| Crystal | Space group | System | Functional | Remark | Result |
|---|---|---|---|---|---|
| C1 Nb1 Ta1 | Fmmm | - | PBEsol+DMFT | - | Sommerfeld constant 3.171 mJ/(mol K²) |
| Sc2CuGa9 | P4/mmm | - | r2SCAN | - | convex hull distance ΔE_hull 80 meV per atom; energy of cohesion 3.41 eV atom⁻¹; DOS(EF) 0.32 per eV per atom; unenhanced Sommerfeld coefficient γ 9.0 mJ/(mol K²); calculated density 6.58 g cm⁻³ |
| Ir1 Nb2 V1 | P42/mmc | - | r2SCAN | - | convex hull distance ΔE_hull 76 meV per atom; energy of cohesion 6.60 eV atom⁻¹; DOS(EF) 0.68 per eV per atom; unenhanced Sommerfeld coefficient γ 6.40 mJ/(mol K²); calculated density 11.13 g cm⁻³; SOC-corrected formation energy -0.447 eV atom⁻¹ |
| Ge4 Ir2 Y1 | Pnma | - | r2SCAN | - | convex hull distance ΔE_hull 10 meV per atom; energy of cohesion 5.45 eV atom⁻¹; DOS(EF) 0.27 per eV per atom; unenhanced Sommerfeld coefficient γ 4.41 mJ/(mol K²); calculated density 10.52 g cm⁻³; SOC-corrected formation energy -0.597 eV atom⁻¹ |
| Ca2BiI | R-3m | - | r2SCAN | - | S at 298.15 K 185.88 J/(mol K) |
| Au3 Ca2 Pt1 Sn4 | P-4m2 | - | r2SCAN | - | convex hull distance ΔE_hull 86 meV per atom; energy of cohesion 3.86 eV atom⁻¹; DOS(EF) 0.42 per eV per atom; unenhanced Sommerfeld coefficient γ 10.0 mJ/(mol K²); calculated density 9.34 g cm⁻³; SOC-corrected formation energy -0.548 eV atom⁻¹ |
| Ag6 F12 Mg1 | R-3 | - | r2SCAN | - | constant-volume heat capacity at 50 K 133 J/(mol K); constant-volume heat capacity at 100 K 268 J/(mol K); constant-volume heat capacity at 200 K 391 J/(mol K); constant-volume heat capacity at 298 K 431 J/(mol K); constant-volume heat capacity at 600 K 462 J/(mol K); constant-volume heat capacity at 1000 K 469 J/(mol K) |
| VSn2S3Se3 | R3 | - | PBEsol+DMFT | - | Sommerfeld constant 9.414 mJ/(mol K²) |
| B2 YRh | Pm-3m | - | r2SCAN, harmonic | - | ratio of the frequencies just above and just below the lowest phonon gap in r2SCAN (1 for a gapless spectrum) 1; phonon zero-point energy computed with the r2SCAN functional 23.8 meV per atom; vibrational contribution to the entropy at 298 K using the r²SCAN functional 77.6 J/(mol K); harmonic vibrational heat capacity per unit volume at 298 K calculated with r2SCAN 2.01 MJ/(m³·K) |
| CoNiGe2 | Pmc21 | - | r2SCAN | - | convex hull distance ΔE_hull 4 meV per atom; energy of cohesion 4.46 eV atom⁻¹; DOS(EF) 0.23 per eV per atom; unenhanced Sommerfeld coefficient γ 2.16 mJ/(mol K²); calculated density 8.33 g cm⁻³ |
| Hf2 K2 O5 | Pnna | - | r2SCAN | - | vibrational entropy at 50 K 21.6 J/(mol K); vibrational entropy at 100 K 67.5 J/(mol K); vibrational entropy at 200 K 153.9 J/(mol K); vibrational entropy at 298 K 221.4 J/(mol K); vibrational entropy at 600 K 361.8 J/(mol K); vibrational entropy at 1000 K 472.5 J/(mol K) |
| Ca1 Ga6 Mg2 | Immm | - | r2SCAN | - | convex hull distance ΔE_hull 28 meV per atom; energy of cohesion 2.79 eV atom⁻¹; DOS(EF) 0.26 per eV per atom; unenhanced Sommerfeld coefficient γ 5.40 mJ/(mol K²); calculated density 4.66 g cm⁻³ |
| Mn2Fe5SiB2 | P4/mbm | - | r2SCAN | - | convex hull distance ΔE_hull 123 meV per atom; energy of cohesion 4.84 eV atom⁻¹; DOS(EF) 0.33 per eV per atom; unenhanced Sommerfeld coefficient γ 7.8 mJ/(mol K²); calculated density 7.20 g cm⁻³ |
| Al1 Mg4 Pt2 Si1 | P-6m2 | - | r2SCAN | - | convex hull distance ΔE_hull 0.0 meV per atom; energy of cohesion 4.03 eV atom⁻¹; DOS(EF) 0.15 per eV per atom; unenhanced Sommerfeld coefficient γ 2.88 mJ/(mol K²); calculated density 6.52 g cm⁻³; SOC-corrected formation energy -0.716 eV atom⁻¹ |
| Fe1 Ni5 Ti6 | P2/m | - | r2SCAN | - | convex hull distance ΔE_hull 50 meV per atom; energy of cohesion 4.99 eV atom⁻¹; DOS(EF) 0.93 per eV per atom; unenhanced Sommerfeld coefficient γ 26.3 mJ/(mol K²); calculated density 6.60 g cm⁻³ |
| Ac1 P1 Pt1 | P63/mmc | - | r2SCAN | - | convex hull distance ΔE_hull 0.0 meV per atom; energy of cohesion 5.68 eV atom⁻¹; DOS(EF) 0.22 per eV per atom; unenhanced Sommerfeld coefficient γ 1.53 mJ/(mol K²); calculated density 10.99 g cm⁻³; SOC-corrected formation energy -1.466 eV atom⁻¹ |
| Cl1 O2 Pu2 | P-3m1 | - | r2SCAN | - | convex hull distance ΔE_hull 0.0 meV per atom; energy of cohesion 5.74 eV atom⁻¹; DOS(EF) 0.55 per eV per atom; unenhanced Sommerfeld coefficient γ 6.50 mJ/(mol K²); calculated density 9.67 g cm⁻³; SOC-corrected formation energy -2.966 eV atom⁻¹ |
| Au5 Ba12 Sr1 | Immm | - | r2SCAN | - | convex hull distance ΔE_hull 43 meV per atom; energy of cohesion 2.85 eV atom⁻¹; DOS(EF) 0.89 per eV per atom; unenhanced Sommerfeld coefficient γ 37.6 mJ/(mol K²); calculated density 5.30 g cm⁻³; SOC-corrected formation energy -0.438 eV atom⁻¹ |
| As1 N1 Sc3 | Cmcm | - | r2SCAN | - | convex hull distance ΔE_hull 42 meV per atom; energy of cohesion 5.45 eV atom⁻¹; DOS(EF) 0.62 per eV per atom; unenhanced Sommerfeld coefficient γ 7.30 mJ/(mol K²); calculated density 4.52 g cm⁻³ |
| C6H4Cl2CuN2S | P21/m | - | r2SCAN+rVV10 | - | vibrational entropy at 50 K 27 J/(mol K); vibrational entropy at 100 K 77 J/(mol K); vibrational entropy at 200 K 162 J/(mol K); vibrational entropy at 298 K 230 J/(mol K); vibrational entropy at 600 K 398 J/(mol K); vibrational entropy at 1000 K 557 J/(mol K) |
| Ba1 O6 Pt1 Te1 | P312 | - | r2SCAN | - | vibrational entropy at 50 K 18.9 J/(mol K); vibrational entropy at 100 K 54.9 J/(mol K); vibrational entropy at 200 K 124.2 J/(mol K); vibrational entropy at 298 K 183.6 J/(mol K); vibrational entropy at 600 K 315.9 J/(mol K); vibrational entropy at 1000 K 424.8 J/(mol K) |
| BaCa4Co2N4 | P4/ncc | - | r2SCAN | - | constant-volume heat capacity at 50 K 47 J/(mol K); constant-volume heat capacity at 100 K 124 J/(mol K); constant-volume heat capacity at 200 K 202 J/(mol K); constant-volume heat capacity at 298 K 233 J/(mol K); constant-volume heat capacity at 600 K 262 J/(mol K); constant-volume heat capacity at 1000 K 270 J/(mol K) |
| Mg1 Ru4 Zr1 | F-43m | fixed MgZrCo4 cell | PBEsol+DMFT | - | Sommerfeld constant 14.166 mJ/(mol K²) |
| Co1 Fe1 Sn4 | I422 | - | PBEsol+DMFT | - | Sommerfeld constant 53.304 mJ/(mol K²) |
| BaCu2SiSeS3 | P1 | - | r2SCAN | - | vibrational entropy at 50 K 44.0 J/(mol K); vibrational entropy at 100 K 108.0 J/(mol K); vibrational entropy at 200 K 206.4 J/(mol K); vibrational entropy at 298 K 275.2 J/(mol K); vibrational entropy at 600 K 406.4 J/(mol K); vibrational entropy at 1000 K 506.4 J/(mol K) |
| Au4 La3 Sn2 | C2/m | - | r2SCAN | - | convex hull distance ΔE_hull 15 meV per atom; energy of cohesion 4.47 eV atom⁻¹; DOS(EF) 0.27 per eV per atom; unenhanced Sommerfeld coefficient γ 5.67 mJ/(mol K²); calculated density 10.43 g cm⁻³; SOC-corrected formation energy -0.934 eV atom⁻¹ |
| Ge2 V2 W1 | P4/mbm | - | PBEsol+DMFT | - | Sommerfeld constant 11.935 mJ/(mol K²) |
| Pt8Ga7Sn8Sb | F-43m | - | r2SCAN, harmonic | - | ratio of the frequencies just above and just below the lowest phonon gap in r2SCAN (1 for a gapless spectrum) 1; phonon zero-point energy computed with the r2SCAN functional 22.7 meV per atom; vibrational contribution to the entropy at 298 K using the r²SCAN functional 977 J/(mol K) |
| Au1 Ru1 | P-3m1 | - | PBEsol+DMFT | - | Sommerfeld constant 4.280 mJ/(mol K²) |
| Cu1 Se2 Sr1 | Cmcm | (001) in-plane biaxial strain of +2.4% | PBEsol+DMFT | - | Sommerfeld constant 1.320 mJ/(mol K²) |
| Co1 Ni9 Pt2 | P4/mmm | - | PBEsol+DMFT | - | Sommerfeld constant 188.3 mJ/(mol K²) |
| a-Si–B–Ge–O (20.1 at.% Si, 8.3 at.% B, 6.2 at.% Ge and 65.3 at.% O) | - | - | r2SCAN+rVV10 | a learned potential made the glass; the cells have voids | vibrational entropy at 300 K 1.79 k_B per atom; zero-point energy 106 meV per atom |